Computed values

crystal; space group; theory; result
monoclinic Bi2MoO6; C2/m, No. 12; DFT-PBEsol; "conventional cell volume 489.3 Å³; number of formula units Z 4; volume per atom 13.59 Å³"
tetragonal GdMg8Rh; P4/m, No. 83; DFT (r2SCAN); conventional cell volume (10 atoms) 219.6 Å³